Simulation summary

rhombohedral AgBiSe2 in R-3m, (10-11) surface, ending in half a plane of Ag over Se, from the bulk band edges by DFT (r2SCAN) -> surface electron affinity 4.57 eV
trigonal Cu6Br5Cl in P3m1 by r²SCAN+rVV10 -> E_hull 51 meV/atom, cohesive energy per atom 3.14 eV/atom, mass density 5.35 g cm⁻³